Simulation summary

PdNb₂Se₂S₄ (C2/m) | r2SCAN+rVV10 | 44 component of the elastic stiffness tensor in Voigt notation: 21.1 GPa | 55 component of the elastic stiffness tensor in Voigt notation: 18.3 GPa | 66 component of the elastic stiffness tensor in Voigt notation: 12.0 GPa | 15 component of the elastic stiffness tensor in Voigt notation: 2.5 GPa | 25 component of the elastic stiffness tensor in Voigt notation: 3.4 GPa | 35 component of the elastic stiffness tensor in Voigt notation: 20.7 GPa
AuSn₄ (010) (Ccce)/ErAuSn (100) (F-43m) interface | r2SCAN+rVV10 (remark: this method failed a lab check: work of separation) | interfacial work of separation: 1.69 J/m²
KCON₅ (P2₁/c) | r²SCAN | mean atoms-in-molecules (AIM) basin volume for K: 21.5 Å3 | mean atoms-in-molecules (AIM) basin volume for C: 5.2 Å3 | mean atoms-in-molecules (AIM) basin volume for O: 17.5 Å3 | mean atoms-in-molecules (AIM) basin volume for N: 12.2 Å3
SnGa₂AuBa (I4mm) | r²SCAN | interband ε2 at 0.5 eV: 46 | interband ε2 at 0.75 eV: 34 | interband ε2 at 1 eV: 29 | interband ε2 at 1.25 eV: 17 | interband ε2 at 1.5 eV: 18 | interband ε2 at 2 eV: 20
Ca2RhSi (R3m) | r2SCAN+rVV10 | ωp: 4.33 eV | rms band velocity at the Fermi level: 5.36 ×10⁵ m/s | product of electrical resistivity ρ and carrier mean free path λ: 15.2 ×10⁻¹⁶ Ω m² | min. plasma freq.: 2.91 eV | Drude plasma energy (maximum over directions): 4.90 eV | resistivity × MFP along the best axis: 12.5 ×10⁻¹⁶ Ω m²
Ir₃ZrB₄ (P6₃/m) | r²SCAN | phonon free energy Fph(50 K): 61 meV atom⁻¹ | phonon free energy Fph(100 K): 59 meV atom⁻¹ | phonon free energy Fph(200 K): 47 meV atom⁻¹ | phonon free energy Fph(298 K): 28 meV atom⁻¹ | phonon free energy Fph(600 K): -67 meV atom⁻¹ | phonon free energy Fph(1000 K): -250 meV atom⁻¹
zircon-type dysprosium arsenate | r²SCAN | electron density-of-states effective mass: 0.46 m0 | effective conduction band density of states (300 K): 7.8e+18 cm^-3 | energy separation between the two lowest conduction bands: 1.93 eV | hole effective mass: 3.1 m0 | DOS effective mass m*_DOS (holes): 5.7 m0 | effective density of states in the valence band at 300 K: 3.4e+20 cm^-3
RhIrZnSi (F-43m) | r²SCAN | real part of the dielectric function at 633 nm: 3.5 | dielectric loss factor ε″ at 633 nm wavelength: 16
H₂SI₂ (P2₁/c) | r2SCAN+rVV10 | calculated E_gap: 1.66 eV
ErAl3 (Pm-3m) | r²SCAN | 5d orbital population per Er atom (occupied states): 2.8 | DOS-weighted average of E − EF over occupied Er 5d states: -2.58 eV | 3p orbital population per Al atom (occupied states): 2.0 | DOS-weighted average of E − EF over occupied Al 3p states: -3.36 eV
Co₅FeGe₃ (P6₃/mcm) | r²SCAN | enthalpy of formation: 0.01 eV per atom
CoTiP (Pnma) | r²SCAN (remark: metallic, and in good metals electrons carry most of the heat) | Pugh ratio (K/G): 1.59 | compressional wave velocity: 8.08 km/s | vt: 4.73 km/s | Debye sound velocity vD: 5.24 km/s | ΘD: 682 K | κL,min: 1.9 W/m·K
BiYO₃ (R-3), calculated at 300 K | r²SCAN | frequency at 50% cumulative lattice thermal conductivity: 40 1/cm | frequency at 90% cumulative lattice thermal conductivity: 237 1/cm
W₃V₅ (Cmmm) | r²SCAN | K0: 238 GPa
RhPS₄ (P-1) | r2SCAN+rVV10 shifted to the HSE06 gap | calculated absorption onset relative to the band gap: 0.14 eV | photon energy at which the direct absorption coefficient reaches 10 μm⁻¹: 2.59 eV | α_dir(589 nm): 0.00 per μm | theoretical maximum power conversion efficiency of a 0.5 μm thick solar cell from direct absorption: 16.2 %
Sr3AgSbO6 (R-3c), electrons | HSE06 + SOC | S (900 K, doping 1e+18 cm⁻³): -512 μV/K | S (900 K, doping 1e+19 cm⁻³): -316 μV/K | S (900 K, doping 1e+20 cm⁻³): -139 μV/K
Se₄I₄Br₃Cl (P1) | rVV10 | K0: 13 GPa
Ca₅Si₂O₁₁C (P2₁/c), boron replacing silicon (B_{Si}), 4e site (0.44, 0.22, 0.37) | r2SCAN with HSE06 band edges | spectral width of the emission at T = 300 K (e⁻ capture, initial q = 0): 0.78 eV
Al₁₂Zn₄Ca₁₄O₃₅ (F23) | r2SCAN shifted to the HSE06 gap | α_dir(589 nm): 7.0 per μm | theoretical maximum power conversion efficiency of a 0.5 μm thick solar cell from direct absorption: 7.9 %
SnZnAu₁₄ (P4/mmm) | r²SCAN | ωp: 6.72 eV | rms band velocity at the Fermi level: 10.2 ×10⁵ m/s | product of electrical resistivity ρ and carrier mean free path λ: 11.6 ×10⁻¹⁶ Ω m² | min. plasma freq.: 6.48 eV | Drude plasma energy (maximum over directions): 6.85 eV | resistivity × MFP along the best axis: 11.2 ×10⁻¹⁶ Ω m²
TaCa₂N₃(010) slab (Cmc2₁), N termination above Ca₂Ta, from the bulk band edges | HSE06 | surface ionization potential: 4.23 eV
Hg₄SeS₃ (Amm2) | PET-OMat-S (machine-learned potential) | maximum zone-centre vibrational frequency of the computational cell: 254.6 1/cm | mixing enthalpy with respect to P42/mnm HgS and P42/mnm HgSe: 4.515 meV atom⁻¹
Ag₅Pt (P-6m2) | PBEsol | lowest ω_opt(Γ) (< 0 if imaginary): 33.44 1/cm | ρab (phonon-limited, 300 K): 2.233 μΩ·cm | c-axis resistivity due to electron-phonon scattering at 300 K: 4.290 μΩ·cm | electron-phonon interaction constant lambda: 0.159 | electronic mean free path at T = 300 K: 39.63 nm
ZnCdMgTe₃ (R3m) | HSE06 | lowest ω_opt(Γ) (< 0 if imaginary): 31.03 1/cm